DFT results

| formula | space group | system | method | remark | result |
|---|---|---|---|---|---|
| monoclinic K$_{3}$Cd$_{2}$SbO$_{6}$ | C2/m | K-on-Cd antisite | r²SCAN with HSE06 band edges | further charges may be stable | transition level above valence band (0/-1) 0.91 eV; transition level below conduction band (0/-1) 2.42 eV |
| cubic VAl$_{28}$ | I$\bar{4}$3m | - | r²SCAN | - | nearest neighbours (Al–Al) 2.58 Å; nearest neighbours (V–Al) 2.87 Å |
| trigonal Bi$_{4}$VTe$_{7}$ | P$\bar{3}$m1 | at a temperature of 300 K | r²SCAN+rVV10 | - | lattice thermal conductivity within one 100 nm grain (a) 1.5 W/(m K); lattice thermal conductivity within one 100 nm grain (b) 1.5 W/(m K); lattice thermal conductivity within one 100 nm grain (c) 0.27 W/(m K) |
| chalcopyrite LiInTe$_{2}$ | I$\bar{4}$2d | at a temperature of 300 K | r²SCAN+rVV10 | - | lattice thermal conductivity within one 100 nm grain (a) 2.0 W/(m K); lattice thermal conductivity within one 100 nm grain (b) 2.0 W/(m K); lattice thermal conductivity within one 100 nm grain (c) 2.5 W/(m K) |
| cubic InMo$_{4}$S$_{8}$ | F$\bar{4}$3m | - | r²SCAN | - | field gradient Vzz (In) 1.47 ×10²¹ V/m²; field gradient's asymmetry (In) 0.32; quadrupole coupling size (In) 27.5 MHz; highest NQR line (In) 4.54 MHz; field gradient Vzz (Mo) -2.70 ×10²¹ V/m²; field gradient's asymmetry (Mo) 0.57 |
| FeTlO₃ | R3̄ | +2.25% shear strain between [1-100] and [11-20] | PBEsol+DMFT | - | largest lasting moment of a d shell in the paramagnet 2.824 μB; largest instantaneous moment of a d shell 3.094 μB |
| monoclinic Zr$_{2}$Fe$_{7}$ | C2/m | - | r²SCAN | - | shear modulus 64 GPa |
| orthorhombic W$_{2}$IrNi | Pmm2 | under uniaxial strain of -1.5% in the [100] direction | HSE12s | - | computed band gap 0.00 eV |
| tetragonal WNi$_{2}$Cu | P4/mmm | - | r²SCAN | - | reflectance (450 nm) 52 %; reflectance (550 nm) 59 %; reflectance (633 nm) 65 %; reflectance (650 nm) 65 % |
| monoclinic Cd$_{4}$MgZnSe$_{5}$Te | Cm | - | PET-OMat-S (machine-learned potential) | - | bulk modulus 44 GPa |
| trigonal Hf$_{2}$TiSiC$_{4}$ | P3m1 | - | r²SCAN | - | energy of formation -0.32 eV/atom |
| monoclinic Ba$_{6}$BiPo$_{2}$I$_{3}$ | C2/m | - | r²SCAN+rVV10 | - | resistivity times mean free path along worst axis 36.5 ×10⁻¹⁶ Ω m² |